Computed values

orthorhombic Cu<sub>2</sub>Te (copper(I) telluride) in #59 was studied in r²SCAN, where its magnetic moment equals 0.00 μB/formula unit.
Within HSE12, trigonal HfCrC in #156 (remark: another spin order may be lower) is found to have a magnetic moment of 2.00 μB/formula unit.
monoclinic RbCr<sub>3</sub>O<sub>8</sub> in #12 was studied in r2SCAN+rVV10, where its magnetic moment equals 0.00 μB/formula unit.
Within r²SCAN, triclinic Ag<sub>24</sub>CoSb<sub>7</sub>O<sub>32</sub> in #1 (remark: the magnetic order is undecided) is found to have a magnetic moment of 2.00 μB/formula unit.